Within rev-vdW-DF2, Rb<sub>2</sub>OsO<sub>2</sub>F<sub>4</sub> in No. 12 is found to have a volume of 16 Å^3/atom. Nb<sub>2</sub>RuAu in No. 123 was studied in r²SCAN, where its modulus of rigidity (G) equals 96.5 GPa, its elastic modulus equals 253 GPa, its Poisson's coefficient ν equals 0.31, its ρ equals 12.3 g/cc, its hydrostatic bulk modulus equals 226 GPa and its universal anisotropy factor A<sub>U</sub> equals 1.3. Within r²SCAN with the coupling to phonons, epsilon-Cu<sub>3</sub>Sn in No. 59 is found to have a γ (r2SCAN) of 3.03 mJ/(mol K²). Within HSE06, TlCu3S2 in C2/m is found to have a calculated E<sub>g</sub>^dir of 1.36 eV and a calculated band-gap energy (incl. SOC) of 1.03 eV. Within PBEsol, ordered Hf<sub>0.25</sub>Zr<sub>0.5</sub>Ti<sub>0.25</sub>N in No. 187 is found to have a volume of 11 Å^3/atom. Within r²SCAN with spin–orbit coupling, mobile electrons in Ta<sub>3</sub>O<sub>6</sub>N in No. 8 is found to have a thermoelectric power at room temperature and a carrier density of 1e+18 cm⁻³ of -510 μV K⁻¹, a thermoelectric power at room temperature and a carrier density of 1e+19 cm⁻³ of -314 μV K⁻¹ and a thermoelectric power at room temperature and a carrier density of 1e+20 cm⁻³ of -137 μV K⁻¹. Within r²SCAN+rVV10, LaCo<sub>2</sub>As<sub>3</sub> in No. 4 is found to have a volume of 19 Å^3/atom. Within r²SCAN, Ac<sub>3</sub>NpP<sub>2</sub>N<sub>8</sub> in No. 164 is found to have a convex hull distance ΔE<sub>hull</sub> of 0.0 meV per atom, a crystal binding energy relative to isolated atoms of 5.66 eV atom⁻¹, a ρ of 8.82 g/cc and a formation enthalpy with spin-orbit coupling of -1.372 eV atom⁻¹. CuBS<sub>2</sub> in No. 4 was studied in r²SCAN (remark: signs depend on the cell's orientation), where its EO coefficient r52 equals 1.67 pm/V and its EO coefficient r41 equals 1.11 pm/V. Nb3InBi in I4mm was studied in r²SCAN+rVV10, where its heat of formation equals 0.0 eV atom⁻¹. Ag<sub>4</sub>CuF<sub>7</sub> in No. 12 was studied in HSE06, where its calculated electronic band gap equals 0.0 eV. Within r²SCAN, a rock salt hafnium carbide(100) slab is found to have a r²SCAN adsorption energy E<sub>ads</sub> of molecularly adsorbed H<sub>2</sub>O of -0.71 eV.